Simulation summary

According to optB86b-vdW, hcp yttrium in P6_3/mmc has a longitudinal speed of sound of 3.97 km/s, a transverse speed of sound of 2.21 km/s and a Debye temperature of 231 K. As measured, it has a longitudinal speed of sound of 4280 m/s (α), a transverse speed of sound of 2420 m/s (α) and a Debye temperature of 256 K (hexagonal, low-temperature value).